HSE12 gives a trigonal RbLiSnF6(11-20) slab (No. 149) (10.8 Å thick) a calculated Eg^dir of 5.111 eV.
HSE06+SOC predicts that TaFeP (Pnma) has a Seebeck coefficient S of the undoped material at 300 K of -4 uV/K, a Seebeck coefficient S of the undoped material at 600 K of -7 uV/K and a Seebeck coefficient S of the undoped material at 900 K of -8 uV/K.